crystal	space group	theory	ρλ figure of merit along the worst transport axis [×10⁻¹⁶ Ω m²]
La5PdIn4	P4/mmm	r2SCAN meta-GGA	36.5
Hf₃Pt₅	#123	r2SCAN meta-GGA	23.3